Task: estimate the DFT (PBEsol) result for ZnCuZr6 in Pm-3.
Answer: unit cell volume 156.4 Å³ and number of formula units Z 1

Task: estimate the HSE06 hybrid DFT result for LaAlGeO5 in C2/c.
Answer: unit cell volume (32 atoms) 382.6 Å³

Q: What does r2SCAN meta-GGA give for AgPdSrGe2 in F222?
A: The unit cell volume is 411.1 Å³ and the number of formula units Z is 4.

Task: estimate the EAM (force field) result for gamma AlTi.
Answer: unit cell volume 33.46 Å³ and number of formula units Z 1

Q: What does HSE06 hybrid DFT give for LaPdSi2 in Cmcm?
A: The unit cell volume (16 atoms) is 311.5 Å³ and the volume per atom is 19.47 Å³.

Q: What does MACE-MPA-0 (machine-learned potential) give for CoFeB2 in Cc?
A: The unit cell volume (Z = 8) is 248.0 Å³.

Task: estimate the DFT (PBEsol) result for Co2NiZnN in P4/mmm.
Answer: unit cell volume 50.22 Å³ and number of atoms in the cell 5

Q: What does OFR2 give for Au3Ho in Pmmn?
A: The unit cell volume (8 atoms) is 152.4 Å³ and the volume per atom is 19.05 Å³.

Q: What does PET-MAD-S 1.6 (machine-learned potential) give for Au4N3F3 in C2?
A: The unit cell volume (20 atoms) is 293.2 Å³.

Task: estimate the PET-OMat-S (machine-learned potential) result for IrTiW2O8 in Cmm2 (remark: doubtful: it relaxed to a cell whose proportions differ from the given one's by over 8%).
Answer: unit cell volume (24 atoms) 278.1 Å³ and volume per atom 11.59 Å³

Q: What does r2SCAN meta-GGA give for La2Ni4AsPN2 in Amm2?
A: The unit cell volume (20 atoms) is 282.7 Å³ and the volume per atom is 14.13 Å³.

Q: What does DFT (PBE) give for gamma-SnCu3?
A: The unit cell volume (Z = 4) is 234.5 Å³.

Q: What does PET-MAD-S 1.6 (machine-learned potential) give for In5BN6 in Cm?
A: The unit cell volume is 331.6 Å³ and the number of formula units Z is 2.

Q: What does DFT (PBE) give for δ-PbCsI3?
A: The unit cell volume is 967.4 Å³, the number of formula units Z is 4 and the volume per atom is 48.37 Å³.

Task: estimate the DFT (PBE) result for RhW in Pm-3m.
Answer: unit cell volume (2 atoms) 30.78 Å³

Task: estimate the HSE06+D3 result for CO2 phase I (remark: doubtful: two programs disagree under rVV10).
Answer: unit cell volume (12 atoms) 181.7 Å³